Simulation summary

At the r2SCAN+rVV10 shifted to the HSE06 gap level, C$_{26}$H$_{26}$Br$_2$N$_4$O$_2$ (space group P-1) shows a theoretical absorption edge offset above E$_g$ of 0.00 eV, an absorption threshold for vertical transitions at α = 10 μm⁻¹ of 1.89 eV, a direct absorption coefficient at 589 nm of 6.4 per μm and a photovoltaic efficiency limit of a 0.5 μm film from direct optical transitions of 24.6 %. According to r2SCAN+U shifted to the HSE06 gap, Ce$_2$Ba$_3$O$_5$F$_2$ (space group I4/mmm) has a theoretical absorption edge offset above E$_g$ of 0.95 eV, an absorption threshold for vertical transitions at α = 10 μm⁻¹ of 2.72 eV, a direct absorption coefficient at 589 nm of 0.11 per μm and a photovoltaic efficiency limit of a 0.5 μm film from direct optical transitions of 9.5 %. According to r2SCAN shifted to the HSE06 gap, YCuGeSe3 (space group Cmcm) has a theoretical absorption edge offset above E$_g$ of 0.64 eV, an absorption threshold for vertical transitions at α = 10 μm⁻¹ of 2.17 eV, a direct absorption coefficient at 589 nm of 8.7 per μm and a photovoltaic efficiency limit of a 0.5 μm film from direct optical transitions of 17.1 %. According to r2SCAN shifted to the HSE06 gap, Sr2NpPuO6 (space group P21/c) has a theoretical absorption edge offset above E$_g$ of 0.10 eV, an absorption threshold for vertical transitions at α = 10 μm⁻¹ of 2.63 eV, a direct absorption coefficient at 589 nm of 0.00 per μm and a photovoltaic efficiency limit of a 0.5 μm film from direct optical transitions of 11.4 %. According to r2SCAN shifted to the HSE06 gap, Al$_3$Ca$_2$Si$_3$O$_{13}$ (space group P2$_1$/m) has a theoretical absorption edge offset above E$_g$ of 0.13 eV, an absorption threshold for vertical transitions at α = 10 μm⁻¹ of 2.42 eV, a direct absorption coefficient at 589 nm of 4.1 per μm and a photovoltaic efficiency limit of a 0.5 μm film from direct optical transitions of 22.5 %. According to r2SCAN+rVV10 shifted to the HSE06 gap, C22H24N4O8 (space group P-1) has a theoretical absorption edge offset above E$_g$ of 0.29 eV, an absorption threshold for vertical transitions at α = 10 μm⁻¹ of 3.30 eV, a direct absorption coefficient at 589 nm of 0.00 per μm and a photovoltaic efficiency limit of a 0.5 μm film from direct optical transitions of 7.6 %. According to r2SCAN+rVV10 shifted to the HSE06 gap, C18H22CoN4O16 (space group P-1) has a theoretical absorption edge offset above E$_g$ of 0.08 eV, an absorption threshold for vertical transitions at α = 10 μm⁻¹ of 5.48 eV, a direct absorption coefficient at 589 nm of 0.00 per μm and a photovoltaic efficiency limit of a 0.5 μm film from direct optical transitions of 5.1 %. According to r2SCAN+rVV10 shifted to the HSE06 gap, In$_2$SrTe$_2$Se$_2$ (space group Cccm) has a theoretical absorption edge offset above E$_g$ of 0.53 eV, an absorption threshold for vertical transitions at α = 10 μm⁻¹ of 2.87 eV, a direct absorption coefficient at 589 nm of 0.00 per μm and a photovoltaic efficiency limit of a 0.5 μm film from direct optical transitions of 7.1 %.